First-principles data

Within r²SCAN, MgZnSn in F-43m is found to have a bulk modulus of 57 GPa.

Within r²SCAN, NaCl-type gadolinium monosulfide is found to have an interband ε2 (3 eV) of 1.1 and an interband ε2 (5 eV) of 3.9.

Within M06-2X, ZrSeTe in I2$_{1}$2$_{1}$2$_{1}$, #24 ([010] axis strained uniaxially by +1%) is found to have an onset of strong absorption (10 per μm) of 4.263 eV, a reflectance at 589 nm of 15.94 %, a refractive index at 589 nm of 2.329, an extinction coefficient at 589 nm of 0.000, a refractive index at 193 nm of 2.171 and an extinction coefficient at 193 nm of 1.650.

monoclinic Al2O3(100) grown on LiCoO2(10-14) was studied in r2SCAN+rVV10 with HSE06 band edges, where its valence offset (film less substrate) equals -1.05 eV and its conduction offset (film less substrate) equals 1.33 eV.

Within r2SCAN with HSE06 band edges, a substitutional Si impurity at the Ga site in AgGaGeS$_{4}$ (AGGS) in I$\bar{4}$, #82 (at the chemical potential limit most favorable to the defect) is found to have a formation energy with Fermi level at valence band top (charge +1) of -1.06 eV and a formation energy with Fermi level at valence band top (charge -1) of 3.44 eV.

Ni$_{4}$Sr$_{3}$BaSi$_{4}$ in I4mm, #107 (external pressure of 4 GPa) was studied in vdW-DF-cx, where its density of states within about 0.4 eV of the Fermi level equals 0.696 states/eV per atom.

Cu2Au5Si in Cmcm was studied in r²SCAN, where its unscreened plasma energy of free electrons equals 4.92 eV, its least unscreened plasma energy over polarisations equals 4.78 eV, its plasmonic quality −ε1/ε2 at 633 nm equals 0.91, its sunlight absorbed by an opaque piece equals 30 %, its daylight through a 10 nm film equals 29 % and its width of hyperbolic range equals 0.00 eV.

Within HSE, a slab cut parallel to the (100) plane of Ni$_{2}$Pt$_{6}$Nb (around 11 Å in thickness, indices relative to the ordered structure's axes) is found to have a work function of 5.1 eV.

Within r²SCAN, RbCdSbBr3Cl3 in P1 is found to have a mean electronic relative permittivity of 3.238 and a long-wavelength refractive index (mean over directions) of 1.800.

δ-NbN(100) on a SrCaSn(100) substrate was studied in r2SCAN+rVV10 with HSE06 band edges (remark: this method failed a lab check: a barrier's change between two metals on one substrate), where its electron barrier equals 0.354 eV and its hole barrier equals 0.266 eV.

Within r²SCAN, In$_{2}$AuPd in P$\bar{3}$m1, #164 is found to have a resistivity times mean free path along worst axis of 16.6 ×10⁻¹⁶ Ω m².

Within optB86b-vdW, a substitutional Ta impurity at the Y site in YB$_{4}$ (yttrium tetraboride) in P4/mbm, #127 (1-in-8 replacement) is found to have a density of states within about 0.4 eV of the Fermi level of 0.135 states/eV per atom.

Within r2SCAN+rVV10, with faces that a learned potential relaxed and DFT didn't, NdCo4Sn6 in I-42m (face: (0 0 1)) is found to have a formation energy of a 5 nm particle, from slabs that a learned potential relaxed and DFT didn't of 0.016 eV per atom.

Within r²SCAN, ZnCu$_{2}$LaCaSrSi$_{3}$ in C2/m, #12 is found to have a magnetic moment of 0.0 μB per atom.

NaUSn2S6 in R3 was studied in r2SCAN+rVV10, where its energy above hull equals 121 meV/atom, its cohesive energy equals 4.20 eV/atom, its density equals 4.61 g/cm³ and its formation energy with spin-orbit coupling equals -0.950 eV/atom.

KNbF$_{6}$ (potassium hexafluoroniobate) in P4$_{2}$/mcm, #132 was studied in an optimally tuned hybrid (PBE-based, with a spin-orbit correction), where its calculated excess of the least direct gap over the band gap, by the optimally tuned hybrid equals 0.01 eV.

Within r2SCAN+rVV10, Co(0001) bonded to matlockite-type LaOBr(001) is found to have a spacing of 2.54 Å.

Within r²SCAN, PdTe (palladium monotelluride) in Imm2, #44 is found to have an absorption of a small sphere in water (400 to 700 nm) of 31 μm²/μm³ and an absorption of a small sphere in water (700 to 1350 nm) of 3.8 μm²/μm³.

A substitutional Mg impurity at the Cu site in CuCaN in P4$_{2}$/mmc, #131 was studied in HSE (remark: further charges may be stable), where its transition level above valence band (+1/0) equals 1.37 eV and its transition level below conduction band (+1/0) equals 0.01 eV.

RuZnSr$_{2}$O$_{6}$ in P2$_{1}$/c, #14 was studied in r²SCAN, where its electrons per atom (filled shells, Zn 3d) equals 9.9, its band centre from the Fermi level (filled shells, Zn 3d) equals -4.87 eV, its electrons per atom (filled shells, Ru 4d) equals 5.4, its band centre from the Fermi level (filled shells, Ru 4d) equals -4.87 eV, its electrons per atom (filled shells, O 2p) equals 5.1 and its band centre from the Fermi level (filled shells, O 2p) equals -2.77 eV.

Within r2SCAN+rVV10, Sn$_{3}$PbSe$_{4}$ in Cmmm, #65 is found to have a colour CIELAB (L*) of 83, a colour CIELAB (a*) of -2, a colour CIELAB (b*) of -2 and a colour CIELAB (C*) of 2.

Within r2SCAN+rVV10 shifted to the HSE06 gap, FeHgCl$_{14}$ in C2, #5 is found to have a refractive index at long wavelengths of 2.16, an electronic permittivity of 4.69, a refractive index at 589 nm of 2.38, a birefringence at long wavelengths of 0.372, a birefringence at 589 nm of 0.534 and an onset of direct absorption at 1 per μm of 1.27 eV.

A missing O atom in NbTa$_{3}$Li$_{4}$O$_{12}$ in R3, #146 (9b site (0.05, 0.34, 0.61)) was studied in r2SCAN with HSE06 band edges (remark: further charges may be stable), where its zero phonon line (hole capture at charge +1) equals 4.04 eV, its relaxation energy (hole capture at charge +1) equals 1.15 eV, its mean phonon energy (hole capture at charge +1) equals 65 meV, its lower bound on the Huang Rhys factor (hole capture at charge +1) equals 17.6, its classical barrier to nonradiative capture (hole capture at charge +1) equals 1.82 eV and its emission peak if radiative (hole capture at charge +1) equals 2.89 eV.

Within r²SCAN, Mo2As3 in C2/m is found to have a mean interband ε2 from 800 to 2500 nm of 26.

Within GGA-PBEsol, Co2PdSi2 in P4/mbm is found to have a lowest optical phonon at the zone centre (negative if imaginary) of 26.33 cm⁻¹, a resistivity from phonons at 300 K (in the basal plane) of 23.50 μΩ cm, a resistivity from phonons at 300 K (along c) of 12.33 μΩ cm, an electron-phonon coupling constant λ of 0.269 and an electrons' mean free path at 300 K of 7.550 nm.

Within r2SCAN+rVV10, SnTe$_{2}$ (tin ditelluride) in I4/mmm, #139 is found to have an interband ε2 (3 eV) of 14 and an interband ε2 (5 eV) of 4.5.

Within HSE, K$_{2}$Hf$_{3}$O$_{8}$ in C2/m, #12 is found to have an electronic permittivity of 2.82, a lowest optical vibration at Γ of 71 cm⁻¹ and a highest vibration at Γ, with the longitudinal shift of 956 cm⁻¹.

TiCu$_{3}$La$_{6}$Sr$_{2}$O$_{16}$ in Cmmm, #65 was studied in r2SCAN+U, where its volume equals 14 Å³ per atom.

Within r²SCAN, SnB$_{2}$TiO$_{6}$ in R$\bar{3}$, #148 (ε$_{biax}$ = +1.6% in the (11$\bar{2}$0) plane) is found to have a calculated band gap of 2.3 eV.

Within GW (G₀W₀@HSE06), LaNa$_{3}$As$_{2}$ in P$\bar{3}$m1, #164 (remark: doubtful: the result may have an error that comes from the set-up or the analysis) is found to have a median energy of the optical transitions of 4.114 eV.

Within r²SCAN, AlSr$_{2}$S$_{8}$O$_{28}$ in P2$_{1}$/c, #14 is found to have a nearest neighbours (S–O) of 1.43 Å, a nearest neighbours (Al–O) of 1.88 Å and a nearest neighbours (Sr–O) of 2.51 Å.

Within r²SCAN, LiCu2BiS4 in I-42m is found to have a formation energy of -0.5 eV per atom.